DFT results

With r2SCAN, we obtain for monoclinic Ba2Cu2STeSe (Cm, monoclinic) a unit cell volume (Z = 2) of 365.8 Å³.
Calculations on monoclinic BaBe3Se4 (C2/m, monoclinic) with r2SCAN+rVV10 yield a cell volume of 705.9 Å³ and a number of atoms in the cell of 32.
Calculations on tetragonal MgHgSiGeP4 (I-4, tetragonal) with HSE06 yield a unit cell volume (16 atoms) of 344.6 Å³ and a volume per atom of 21.53 Å³.
Calculations on orthorhombic V5Mn6Ge (Cmmm, orthorhombic) with r2SCAN (remark: doubtful) yield a volume of the conventional unit cell of 323.9 Å³ and a number of atoms in the cell of 24.
With r2SCAN, we obtain for cubic Ba2SnSbO6 (Fm-3m, cubic) a conventional cell volume of 588.0 Å³ and a number of formula units Z of 4.
Calculations on orthorhombic manganese dioxide (Pnma, orthorhombic) with r2SCAN+U yield a conventional cell volume of 249.4 Å³, a number of atoms in the cell of 24 and a volume per atom of 10.39 Å³.
Calculations on monoclinic Cu2AlGaI8 (C2, monoclinic) with r2SCAN yield a cell volume of 909.2 Å³ and a number of formula units Z of 2.
Calculations on monoclinic Au2AgIn (C2/m, monoclinic) with BEEF-vdW yield a unit cell volume of 157.7 Å³ and a number of formula units Z of 2.
With r2SCAN+rVV10, we obtain for orthorhombic CsKAgTeBr (Cmc21, orthorhombic) a volume of the unit cell (Z = 4) of 741.8 Å³ and a volume per atom of 37.09 Å³.
Calculations on monoclinic MnAg7O2 (C2/m, monoclinic) with r2SCAN yield a unit cell volume (Z = 4) of 609.2 Å³ and a volume per atom of 15.23 Å³.
With rVV10, we obtain for tetragonal CBrN (P4/nmm, tetragonal) a cell volume of 132.4 Å³, a number of atoms in the cell of 6 and a volume per atom of 22.06 Å³.
With PBEsol, we obtain for VTaCO (P-6m2) a unit-cell volume of 46.05 Å³, a number of atoms in the cell of 4 and a volume per atom of 11.51 Å³.
With r2SCAN, we obtain for rhombohedral Mg2Au4CuSn (R-3m, rhombohedral) a unit cell volume (hexagonal axes) of 421.4 Å³ and a number of formula units Z of 3.
With PBEsol, we obtain for tetragonal Nb5W3 (P4/mmm, tetragonal) a unit cell volume (Z = 1) of 133.7 Å³.
Calculations on orthorhombic Mn7S3Te4 (Imm2, orthorhombic) with MACE-MPA-0 (machine-learned potential) (remark: not the ground state) yield a conventional cell volume of 790.6 Å³ and a number of atoms in the cell of 28.
Calculations on cubic NaCuTe (F-43m, cubic) with r2SCAN+rVV10 yield a unit cell volume (12 atoms) of 255.2 Å³ and a volume per atom of 21.27 Å³.
With r2SCAN, we obtain for Au2InBi2 (P63/mmc) a cell volume (10 atoms) of 263.1 Å³.
With r2SCAN, we obtain for LiNi2Si (Fm-3m) a cell volume of 165.1 Å³ and a number of atoms in the cell of 16.
Calculations on monoclinic SbNbO4 (C2/c, monoclinic) with PBEsol yield a unit cell volume of 303.6 Å³ and a number of atoms in the cell of 24.
Calculations on Hf2ZrNb6Mo3 (Cmmm) with HSE06 yield a unit-cell volume of 439.8 Å³, a number of atoms in the cell of 24 and a volume per atom of 18.33 Å³.
With PBEsol, we obtain for CrPt2Cu (P4/mmm) a conventional cell volume (Z = 1) of 53.32 Å³ and a volume per atom of 13.33 Å³.
Calculations on monoclinic GdSiO3(OH) (P21/c, monoclinic) with r2SCAN yield a unit-cell volume of 321.7 Å³ and a number of formula units Z of 4.
With r2SCAN, we obtain for orthorhombic CrNi5Al6 (Cmmm, orthorhombic) a unit cell volume (24 atoms) of 293.0 Å³ and a volume per atom of 12.21 Å³.
With r2SCAN+rVV10, we obtain for orthorhombic BaGdAuSe2S (Cmcm, orthorhombic) a unit cell volume (24 atoms) of 613.7 Å³.